First-principles data

We ran r²SCAN+rVV10 on In<sub>4</sub>SnSb<sub>2</sub>Se in I-42m and found that its unit cell volume (16 atoms) is 538.1 Å³.
We ran LDA on β-Ga<sub>2</sub>O<sub>3</sub> and found that its unit cell volume is 206.3 Å³ and its number of formula units Z is 4.
When ordered Cd<sub>0.5</sub>Hg<sub>0.5</sub>S in P3m1 is calculated with PBE, the unit cell volume is 106.0 Å³ and the number of atoms in the cell is 4.
When ScOCl in Pmmn is calculated with r²SCAN+D3(BJ), the unit cell volume (6 atoms) is 110.5 Å³.
When Hg<sub>4</sub>S<sub>2</sub>SeTe in Amm2 is calculated with vdW-DF-C09, the unit cell volume (16 atoms) is 445.7 Å³ and the volume per atom is 27.86 Å³.
When CrCo<sub>4</sub> in I4/m is calculated with MACE-MPA-0 (machine-learned potential), the unit cell volume is 108.0 Å³ and the number of atoms in the cell is 10.
When Na<sub>3</sub>BiMg<sub>2</sub>O<sub>6</sub> in C2/m is calculated with r2SCAN, the unit cell volume (24 atoms) is 276.0 Å³.
We ran PBE on C in Fd-3m and found that its unit cell volume is 45.60 Å³ and its number of atoms in the cell is 8.
When Na2CO3 in C2/m is calculated with PBE, the unit cell volume (Z = 4) is 287.3 Å³.
We ran EAM (force field) on bcc Na and found that its unit cell volume (2 atoms) is 78.99 Å³.
When Hf<sub>5</sub>Ge<sub>3</sub>C in P6<sub>3</sub>/mcm is calculated with r2SCAN, the unit cell volume (Z = 2) is 306.4 Å³.
We ran PBE0 on rock-salt RbBr in Fm-3m and found that its unit cell volume (8 atoms) is 338.6 Å³ and its volume per atom is 42.33 Å³.
When ScPd2Sb in Immm is calculated with PBEsol+SOC, the unit cell volume is 138.0 Å³, the number of atoms in the cell is 8 and the volume per atom is 17.25 Å³.
When HfNb<sub>2</sub>WN<sub>4</sub> in P-6m2 is calculated with r2SCAN, the unit cell volume is 85.80 Å³ and the number of atoms in the cell is 8.
We ran PBEsol on Cs<sub>2</sub>Li<sub>2</sub>SeS in P-1 (remark: doubtful: it relaxed to a cell whose proportions differ from the given one's by over 8%) and found that its unit cell volume is 427.3 Å³ and its number of formula units Z is 2.
We ran N12 on Zr<sub>2</sub>CdN in Cmcm and found that its unit cell volume is 265.5 Å³ and its number of formula units Z is 4.
When Ti<sub>2</sub>NbMoS<sub>8</sub> in C2/m is calculated with GFN1-xTB (tight binding), the unit cell volume (Z = 2) is 419.1 Å³ and the volume per atom is 17.46 Å³.
When K<sub>2</sub>Au<sub>2</sub>HfTe<sub>4</sub> in C222 is calculated with r2SCAN, the unit cell volume (18 atoms) is 582.6 Å³.
When Ca<sub>3</sub>Ir<sub>4</sub>Si<sub>4</sub> in I-43m is calculated with r2SCAN, the unit cell volume (22 atoms) is 408.8 Å³.
When ZnInNO in Pmc2<sub>1</sub> is calculated with AM05, the unit cell volume is 110.7 Å³ and the number of atoms in the cell is 8.
When Fe<sub>6</sub>GeB<sub>2</sub> in Immm is calculated with r2SCAN, the unit cell volume is 373.7 Å³ and the number of formula units Z is 4.
We ran PET-OMat-S (machine-learned potential) on fcc Li and found that its unit cell volume is 80.34 Å³, its number of atoms in the cell is 4 and its volume per atom is 20.09 Å³.
We ran PBEsol on NiAs-type PtSn in P63/mmc and found that its unit cell volume (4 atoms) is 80.17 Å³.
We ran r2SCAN on SrMg3Cu in P21/m and found that its unit cell volume is 247.2 Å³ and its number of atoms in the cell is 10.